Simulation summary

1. W2IrPt in Pmmm, no. 47: HSE06 (remark: doubtful: it includes the strain energy of another functional's geometry) energy of formation -0.3 eV per atom